DFT results

- rubidium copper gold hydride Rb2CuAuH6 in I4/mmm: DFT-r2SCAN in-plane (ab) hole effective mass 0.34 m_0, hole eff. mass (c direction) 2.1 m_0
- LiVCl2F4 in I4/mmm: r²SCAN+rVV10 in-plane (ab) hole effective mass 1.9 m_0, hole eff. mass (c direction) 1.9 m_0
- cesium nickel bromide Cs2NiBr5 in I4mm: r²SCAN+U+rVV10 in-plane (ab) hole effective mass 1.6 m_0, hole eff. mass (c direction) 2.7 m_0
- C12H10Cu2N4O8 in P2_1/c: r²SCAN+rVV10 hole effective mass along the b axis 5.5 m_0
- Ca(OH)I·4H2O in P-1: r²SCAN+rVV10 effective mass of holes at 14° to the ac-plane normal 0.59 m_0, hole effective mass at 14° from the a axis 6.1 m_0
- C14H10Li2O6 in P21/c: r²SCAN+rVV10 hole effective mass along the b axis 2.8 m_0, hole eff. mass (c direction) 7.3 m_0
- rubidium lanthanum uranium selenide Rb2LaUSe4 in P2/m: r²SCAN+rVV10 a-axis hole mass mh,a 1.3 m_0, hole effective mass along the b axis 5.1 m_0
- cesium rubidium ruthenium oxide Cs3RbRu2O8 in P-3m1: DFT-r2SCAN in-plane (ab) hole effective mass 23 m_0